{"formula": "PtGa8O8", "sg": "Fm-3m", "xc": "DFT-r2SCAN", "electron density of states mass [m_e]": 0.22, "effective density of conduction states at 300 K [per cm³]": 2.6e+18, "distance to the next conduction band [eV]": 2.43, "hole mass [m_e]": 3.6, "hole density of states mass [m_e]": 12, "effective density of valence states at 300 K [per cm³]": 1e+21}
{"formula": "tetragonal CdO", "sg": "P4₂/mnm", "xc": "DFT-r2SCAN", "electron density of states mass [m_e]": 0.078, "effective density of conduction states at 300 K [per cm³]": 5.4e+17, "distance to the next conduction band [eV]": 4.18, "hole mass [m_e]": 0.69, "hole density of states mass [m_e]": 1.1, "effective density of valence states at 300 K [per cm³]": 3e+19}
{"formula": "monoclinic C₂₀H₁₄OS", "sg": "P2₁/m", "xc": "r2SCAN+rVV10", "electron density of states mass [m_e]": 7.4, "effective density of conduction states at 300 K [per cm³]": 5.1e+20, "distance to the next conduction band [eV]": 0.08, "hole mass [m_e]": 3.7, "hole density of states mass [m_e]": 3.1, "effective density of valence states at 300 K [per cm³]": 1.3e+20}
{"formula": "orthorhombic La₃SiN₄F", "sg": "Pnma", "xc": "DFT-r2SCAN", "electron density of states mass [m_e]": 1.6, "effective density of conduction states at 300 K [per cm³]": 5e+19, "distance to the next conduction band [eV]": 0.17, "hole mass [m_e]": 1.7, "hole density of states mass [m_e]": 4.8, "effective density of valence states at 300 K [per cm³]": 2.6e+20}
{"formula": "orthorhombic Li₂FeGeO₄", "sg": "Pmn2₁", "xc": "r2SCAN+U", "electron density of states mass [m_e]": 0.47, "effective density of conduction states at 300 K [per cm³]": 8.1e+18, "distance to the next conduction band of its spin [eV]": 1.07, "hole density of states mass [m_e]": 27, "effective density of valence states at 300 K [per cm³]": 3.5e+21, "distance to the next valence band of its spin [eV]": 0.00}
{"formula": "Na3MnRh3O8", "sg": "R-3m", "xc": "r2SCAN+U", "electron density of states mass [m_e]": 2.6, "effective density of conduction states at 300 K [per cm³]": 1.1e+20, "distance to the next conduction band of its spin [eV]": 0.09, "hole mass [m_e]": 4.3, "hole density of states mass [m_e]": 6.6, "effective density of valence states at 300 K [per cm³]": 4.3e+20}
{"formula": "monoclinic K₂NbCl₄F₂", "sg": "C2/m", "xc": "r2SCAN+rVV10", "electron density of states mass [m_e]": 8.9, "effective density of conduction states at 300 K [per cm³]": 6.6e+20, "distance to the next conduction band of its spin [eV]": 0.00, "hole density of states mass [m_e]": 21, "effective density of valence states at 300 K [per cm³]": 2.4e+21, "distance to the next valence band of its spin [eV]": 2.24}
{"formula": "triclinic RbTlGeO₂S", "sg": "P1̄", "xc": "DFT-r2SCAN", "electron density of states mass [m_e]": 3.2, "effective density of conduction states at 300 K [per cm³]": 1.5e+20, "distance to the next conduction band [eV]": 0.28, "hole mass [m_e]": 0.70, "hole density of states mass [m_e]": 3.0, "effective density of valence states at 300 K [per cm³]": 1.3e+20}